Simulation summary

TaNiGa (space group P-62m)
functional: r²SCAN
unit cell volume (9 atoms): 126.6 Å³
volume per atom: 14.06 Å³

gamma-TiAl
functional: LDA
cell volume (2 atoms): 30.40 Å³

RbZn₄As₃ (space group P4/mmm, No. 123)
functional: optB88-vdW
volume of the unit cell: 185.9 Å³
number of atoms in the cell: 8

MgZnO₂ (space group P3̄m1, No. 164)
functional: PBEsol
cell volume: 114.6 Å³
number of formula units Z: 3

BaSrZrSnO6 (space group F-43m)
functional: PET-OMat-S (machine-learned potential)
volume of the unit cell: 582.6 Å³
number of atoms in the cell: 40
volume per atom: 14.56 Å³

V₅WC₃ (space group P3m1, No. 156)
functional: MACE-MPA-0 (machine-learned potential)
unit-cell volume (Z = 1): 100.7 Å³

Ti₅Rh₄Pt (space group P4/mmm, No. 123)
functional: r2SCAN+rVV10
unit cell volume: 147.4 Å³
number of atoms in the cell: 10

Mg2STe (space group I-42d)
functional: HSE06
unit cell volume: 441.2 Å³
number of formula units Z: 4

Sr₄Ca₃Pt₂ (space group C2/m, No. 12)
functional: r²SCAN
conventional cell volume: 672.5 Å³
number of atoms in the cell: 18

Rb₂O₂ (space group Immm, No. 71)
functional: r²SCAN
unit cell volume (Z = 2): 176.8 Å³

CsLi₃S₂ (space group P3̄m1, No. 164)
functional: PET-OMAD-S (machine-learned potential)
volume of the unit cell: 186.7 Å³
number of formula units Z: 1
volume per atom: 31.11 Å³

LiAgThSe3 (space group Cmcm)
functional: r2SCAN+rVV10
volume of the conventional unit cell: 602.2 Å³
number of atoms in the cell: 24
volume per atom: 25.09 Å³

CsC₂O₂ (space group C2/m, No. 12)
functional: MACE-MPA-0 (machine-learned potential)
remark: doubtful: it relaxed to a cell whose proportions differ from the given one's by over 8%
unit cell volume (20 atoms): 402.7 Å³

W₅AuBi (space group P3m1, No. 156)
functional: r²SCAN
volume of the conventional unit cell (Z = 11): 1441 Å³
volume per atom: 18.72 Å³

SnSi₉ (space group I4̄, No. 82)
functional: GFN1-xTB (tight binding)
cell volume V: 454.0 Å³
number of formula units Z: 2

WMoCo6 (space group P-6m2)
functional: PBEsol
cell volume V: 89.35 Å³
number of formula units Z: 1